formula, space group, case, functional, remark, result
Ga3InPt4Ge4, P-43m, -, mBEEF, -, volume per atom 17.7 A^3/atom
PtSi, Cmcm, -, DFT (r2SCAN), -, wavelength of the dip in R(λ) 620 nm; dip reflectance 44 %
Zn2Pd4Sr3, C2/m, -, DFT (r2SCAN), -, real dielectric function ε_1(633 nm) -2.1; absorptive part ε_2 of the complex permittivity for 633 nm light 15
Au4Sc2YSi4, Immm, -, DFT (r2SCAN), -, average Y Bader charge 1.70 e; average Sc Bader charge 1.60 e; average Au Bader charge -1.06 e; average Si Bader charge -0.17 e
amorphous La2Si2O7, -, "O vacancy, mean over sites", hybrid DFT (HSE06), this method failed its lab check; a learned potential made the glass, double donor level (2+/+) above E_v 4.66 eV; double donor level (2+/+) below E_c 1.18 eV; donor level (+/0) above E_v 2.82 eV; donor level (+/0) below E_c 3.01 eV; acceptor level (0/-) above E_v 5.27 eV; acceptor level (0/-) below E_c 0.57 eV
AmSr6O8, Fm-3m, -, r²SCAN shifted to the HSE06 gap, -, "long-wavelength refractive index 1.83; optical permittivity ε_opt 3.34; refractive index at 589 nm 1.88; E_onset (direct absorption, α = 1/μm) 2.70 eV; calculated optical absorption onset relative to E_g 0.16 eV"
AgPd2S4, Fd-3m, -, DFT (r2SCAN), -, distance between the nearest palladium and sulfur atoms 2.42 Å; distance between the nearest silver and sulfur atoms 2.48 Å
K2Li2PuS4, C2/m, -, DFT (r2SCAN), -, average Bader volume of K 21.9 Å³; average Bader volume of Li 3.4 Å³; average Bader volume of Pu 18.9 Å³; average Bader volume of S 34.8 Å³